DFT results

YbNiAl<sub>2</sub> [No. 63] / r2SCAN / bulk modulus B<sub>0</sub>: 79 GPa
WRe<sub>9</sub>Ru<sub>2</sub>Os<sub>3</sub> [No. 189] / r2SCAN / bulk modulus B<sub>0</sub>: 378 GPa
Ca<sub>2</sub>RhCuGa [No. 44] / r2SCAN / bulk modulus B<sub>0</sub>: 66 GPa
V<sub>4</sub>Sn<sub>2</sub>CN [No. 164] / r2SCAN / bulk modulus B<sub>0</sub>: 143 GPa